First-principles data

Compound; Space group; System; Functional; Remark; Result
EuGdAuTe3; P21/m; -; r2SCAN+rVV10; -; "mean Bader charge (Eu) 1.42 e; mean Bader charge (Gd) 1.72 e; mean Bader charge (Au) -0.37 e; mean Bader charge (Te) -0.92 e"
I-42d SiO2(101) on P-3m1 Ba5Nb4O15(0001); -; -; r2SCAN+rVV10; -; shortest distance across 2.71 Å
ZnTa2N4; Fd-3m; hole-type charge carriers; HSE06 + SOC; -; "Seebeck coefficient at 300 K (doping 1e+18 per cm³) 470 μV/K; Seebeck coefficient at 300 K (doping 1e+19 per cm³) 277 μV/K; Seebeck coefficient at 300 K (doping 1e+20 per cm³) 123 μV/K; Seebeck coefficient at 300 K (doping 1e+21 per cm³) 70 μV/K"
ordered Cd0.2Hg0.8Se0.4Te0.6; C2/m; -; v2-sregTM; -; density of states within about 0.2 eV of the Fermi level 0.455 states/eV per atom
carbon replacing silicon at the interface between TiSi(010) and Si(110); -; areal density 0.8 × 10¹⁴ cm⁻²; r2SCAN meta-GGA; "another sort of site lies lower; the contact is strongly strained; an idealized interface; this method failed its lab check"; "segregation energy (from the interior of Si) -0.98 eV; segregation energy (from the interior of TiSi) -1.25 eV"
TiSnO4; Cmmm; missing O atom (v_O), Wyckoff 4j, (x, y, z) = (0, 0.19, 0.5), defect E_f minimized over growth conditions; r2SCAN with HSE06 band edges; "further charges may be stable; By its imaginary polar vibration the perfect crystal would distort at 0 K, and these numbers are for the undistorted form"; "formation energy with Fermi level at valence band top (charge +2) -4.00 eV; formation energy with Fermi level at valence band top (charge 0) 1.39 eV"
Ti2MnIr2CuAl2; P-4m2; -; r2SCAN meta-GGA; -; "reflectance (450 nm) 53 %; reflectance (550 nm) 53 %; reflectance (633 nm) 50 %; reflectance (650 nm) 50 %"
Rb2Cu2ThSe4; C2/m; -; r2SCAN+rVV10; -; distance to the next valence band 0.26 eV
TiNiIr; P63/mmc; -; r2SCAN meta-GGA; -; phonon energy below which half of the resistivity at 77 K lies 17 meV
SrGa2As2; P2/m; H interstitial defect (H_i), optimal growth conditions for forming the defect; r2SCAN with HSE06 band edges; -; "formation energy with Fermi level at valence band top (charge +1) 1.26 eV; formation energy with Fermi level at valence band top (charge -1) 1.67 eV"
pyrite-type rhodium ditelluride; -; -; r2SCAN meta-GGA; -; "states at the Fermi level per eV per atom of its element (Rh 4d) 0.84; states at the Fermi level per eV per atom of its element (Te 5s) 0.075; states at the Fermi level per eV per atom of its element (Te 5p) 0.45"
Ca2RuIrGe2(010) surface; Ibam; Ca-terminated, with Ge beneath; r2SCAN meta-GGA; -; work function 1.97 eV
Ho3FeB7(100) surface; Cmcm; Ho3FeB7-terminated, with Ho3FeB7 beneath; r2SCAN meta-GGA; -; tensile surface stress averaged over directions 2.6 N/m
Mg2Ag3PdAl4; P1; -; DFT (PBEsol); -; computed band gap 0.00 eV
VCr3; Fm-3m; -; r2SCAN meta-GGA; -; "reflectance (450 nm) 58 %; reflectance (550 nm) 57 %; reflectance (633 nm) 55 %; reflectance (650 nm) 54 %"
Ca3Mg2Pd4; C2/m; -; r2SCAN meta-GGA; -; bulk modulus 57 GPa
TeSe2; -; neutral missing Se atom (v_Se) in a sheet, selenium-rich, 36 atoms/cell; PET-MAD-S 1.6 (machine-learned potential); -; formation energy 0.80 eV
CaPd2Sb; R-3m; -; r2SCAN meta-GGA; -; "states at the Fermi level per eV per atom of its element (Ca 3d) 0.22; states at the Fermi level per eV per atom of its element (Pd 4d) 0.32; states at the Fermi level per eV per atom of its element (Sb 5s) 0.032; states at the Fermi level per eV per atom of its element (Sb 5p) 0.66"
TaO (tantalum monoxide); I-4m2; -; RPA@r2SCAN; -; formation energy -1.45 eV/atom
film of Cr (110) on scheelite-type CaWO4 (112); -; -; r2SCAN+rVV10; this method failed a lab check: a work of adhesion's change between two substrates; "work of separation 1.26 J/m²; work of adhesion (at most twice the metal's surface energy) 1.26 J/m²; contact angle 127 degrees"
Eu2ZnVO2S2; P3m1; -; r2SCAN meta-GGA; -; volume 18.5 Å³/atom
Y4Al2S; C2/m; -; r2SCAN meta-GGA; -; bulk modulus 66 GPa
glassy La0.1818Hf0.1818O0.6364; -; Ce-for-Hf substitution (Ce_Hf); HSE06 hybrid DFT; "this method missed its lab check; a learned potential made the glass; only 2 of 6 sites gave a value"; standard deviation over sites of the vertical level above valence band (charge 0 to +1) 0.11 eV
LaRhGeN; P4/nmm; -; r2SCAN meta-GGA; -; "electrons per atom (filled shells, Ge 4s) 1.2; band centre from the Fermi level (filled shells, Ge 4s) -9.12 eV; electrons per atom (filled shells, Ge 4p) 2.3; band centre from the Fermi level (filled shells, Ge 4p) -3.97 eV; electrons per atom (filled shells, N 2p) 4.0; band centre from the Fermi level (filled shells, N 2p) -3.43 eV"
YPd2Pt; P4/mmm; -; r2SCAN meta-GGA; -; "mean Bader basin volume (Y) 12.8 Å³; mean Bader basin volume (Pd) 17.6 Å³; mean Bader basin volume (Pt) 20.7 Å³"
AcCrO4Br; C2/m; -; r2SCAN meta-GGA; -; "field gradient Vzz (Br) 6.59 ×10²¹ V/m²; field gradient's asymmetry (Br) 0.50; quadrupole coupling size (Br) 49.2 MHz; highest NQR line (Br) 25.6 MHz"
Rh6Al2B; Fm-3m; -; r2SCAN meta-GGA; -; "reflectance (450 nm) 58 %; reflectance (550 nm) 68 %; reflectance (633 nm) 62 %; reflectance (650 nm) 61 %"
h-yttrium manganite; P63cm; calculated at 600 K; r2SCAN+U; -; "lattice thermal conductivity (a) 4.4 W/(m K); lattice thermal conductivity (b) 4.4 W/(m K); lattice thermal conductivity (c) 6.5 W/(m K)"
RbCo2F6; C2/m; -; r2SCAN+U shifted to the HSE06 gap; -; "electronic permittivity 6.70; refractive index at 589 nm 1.38; birefringence at long wavelengths 2.388; birefringence at 589 nm 0.635; onset of direct absorption at 1 per μm 0.56 eV"
(NH4)2MnF6; P63mc; -; r2SCAN+U+rVV10; -; "hole mass (in the ab plane) 27 m_e; hole mass (along c) 44 m_e"
AgTeF6; P-31c; -; r2SCAN meta-GGA; -; "mean Bader basin volume (Ag) 19.0 Å³; mean Bader basin volume (Te) 11.0 Å³; mean Bader basin volume (F) 16.7 Å³"
MgCuP; Pnma; -; r2SCAN meta-GGA; -; "rms displacement at 298 K (Mg, a) 0.097 Å; rms displacement at 298 K (Mg, b) 0.098 Å; rms displacement at 298 K (Mg, c) 0.087 Å; rms displacement at 298 K (Cu, a) 0.114 Å; rms displacement at 298 K (Cu, b) 0.104 Å; rms displacement at 298 K (Cu, c) 0.096 Å"